Calculated properties

| Formula | Case | Theory | Remark | Metastable (+1/0) thermodynamic transition level above the valence band edge [eV] |
|---|---|---|---|---|
| β-Si₃N₄ | silicon antisite on the nitrogen site adjacent to phosphorus on the silicon site | r²SCAN | P_Si–Si_N(0) can rearrange into a lower defect; P_Si–Si_N can rearrange into a lower defect | 0.68 |